Calculations on ZnPS3 on PtSSe with r2SCAN+rVV10 yield an interlayer binding energy of 14.10 meV Å⁻², a van der Waals gap of 3.508 angstrom and an interface dipole of -0.086 eV. Calculations on SnS on ZrSSe with r2SCAN+rVV10 yield an interlayer binding energy of 18.0 meV Å⁻², a van der Waals gap of 3.28 angstrom and an interface dipole of -0.355 eV. Calculations on monolayer W0.75Mo0.25Te2 stacked on monolayer WTeSe with r2SCAN+rVV10 yield an interlayer binding energy of 17.49 meV Å⁻², a van der Waals gap of 3.693 angstrom and an interface dipole of -0.069 eV. Calculations on Mo0.25W0.75Te2 on PtTeS with r2SCAN+rVV10 (remark: unreliable, as it has next to no gap) yield an interlayer binding energy of 18.11 meV Å⁻², a van der Waals gap of 3.453 angstrom and an interface dipole of -0.642 eV. Calculations on monolayer PtSSe stacked on monolayer ZrSeS with r2SCAN+rVV10 yield an interlayer binding energy of 14.2 meV Å⁻², a van der Waals gap of 3.39 angstrom and an interface dipole of -0.0702 eV. With r2SCAN+rVV10, we obtain for WTe2 on PdSe2 an interlayer binding energy of 16.27 meV Å⁻², a van der Waals gap of 3.508 angstrom and an interface dipole of -0.14 eV. With r2SCAN+rVV10, we obtain for monolayer ZrSe2 stacked on monolayer MoTe2 an interlayer binding energy of 15.95 meV Å⁻², a van der Waals gap of 3.609 angstrom and an interface dipole of 0.202 eV. Calculations on monolayer WSTe stacked on monolayer PtTeS with r2SCAN+rVV10 (remark: unreliable, as it has next to no gap) yield an interlayer binding energy of 19.4 meV Å⁻², a van der Waals gap of 3.51 angstrom and an interface dipole of -1.12 eV.